| compound | space group | case | theory | remark | result |
|---|---|---|---|---|---|
| ScInTe2 | R-3m | - | PET-MAD-S 1.6 (machine-learned potential) | - | atomic volume 30 Å^3/atom |
| AsHS₂ | Pna2₁ | - | r2SCAN+rVV10 | - | atomic volume 20 Å^3/atom |
| Li2Ga3AlAs2Te4 | Cm | - | DFT-r2SCAN | - | high-frequency dielectric constant ε_∞ (r2SCAN) 7.57 |
| Sr3CaSb2S | Immm | - | r2SCAN+rVV10 | - | hole mass parallel to the c-axis 0.27 m_e; hole effective mass along b 1.1 m_e; hole effective mass along the a axis 1.2 m_e |
| ZnGeP₂(110) (I-42d) on a CeO₂(110) (Fm-3m) substrate | - | - | r2SCAN+rVV10 with HSE06 band edges | - | E_v(ZnGeP₂) - E_v(CeO₂) 2.60 eV; E_c(ZnGeP₂) - E_c(CeO₂) 0.988 eV |
| Hf-Fe-Ga compound Hf₅Fe₄Ga | P4/mmm | - | DFT-r2SCAN | doubtful | spin polarisation near the Fermi level 19.96 % |
| Ba₆AuI₃Br₂ | C2/m | - | r2SCAN+rVV10 | - | number of electrons in occupied 5p states per Ba atom 6.0; occupied Ba 5p band centre relative to E_F -14.99 eV; number of electrons in occupied 5d states per Au atom 9.8; occupied Au 5d band centre relative to E_F -4.69 eV; number of electrons in occupied 5p states per I atom 5.7; occupied I 5p band centre relative to E_F -5.54 eV |
| bixbyite indium oxide | - | (N_O–Mg_In) defect complex | PBE0 | - | pair binding energy (positive = bound) for Mg_In′ + N_O••• -> (Mg_In–N_O)•• 2.28 eV; pair binding energy (positive = bound) for Mg_In′ + N_O•• -> (Mg_In–N_O)• 1.60 eV; pair binding energy (positive = bound) for Mg_In′ + N_O× -> (Mg_In–N_O)′ -0.12 eV |
| lithium silver palladium fluoride LiAgPd₂F₈ | Cmmm | - | DFT-r2SCAN | - | ΔE_hull 46 meV per atom; atomization energy per atom 3.35 eV/atom; ρ_calc 5.05 g/cm^3 |
| strontium molybdenum nitride Sr₅Mo₂N₇ | P-1 | (111) face, Sr termination above Sr and N, from the bulk band edges | DFT-r2SCAN | The ionisation energy lies outside the usual range, so it may be wrong | conduction band minimum below the vacuum level 0.2 eV |
| Pd₃TeS₃Se₂ | Cm | - | HSE06+D3(BJ) | - | atomic volume 18 Å^3/atom |
| lanthanum nickel iridium silicide La₂NiIr₃Si₄ | P-4m2 | - | DFT-r2SCAN | - | Fermi-level DOS including spin-orbit effects 0.56 per eV per atom; SOC-corrected cohesive energy 5.99 eV/atom |
| Ni(111)–WO₃(−101) (monoclinic tungsten trioxide type) interface | - | - | r2SCAN+rVV10 | this method failed a lab check: a work of adhesion's change between two substrates | interface separation energy 0.96 J/m^2; work of adhesion (capped at twice the metal surface energy) 0.96 J/m^2; contact angle 128 deg |
| Y2ScZrSb2 | Immm | - | r2SCAN+rVV10 | - | atomic volume 25 Å^3/atom |
| scandium nickel germanide ScNiGe | Pnma | - | r2SCAN with the coupling to phonons | - | γ (r2SCAN, with SOC correction if any) 4.27 mJ/(mol K²) |
| HfPdFeGa | F-43m | - | DFT-HSE06 | not the ground state | compression modulus 137 GPa |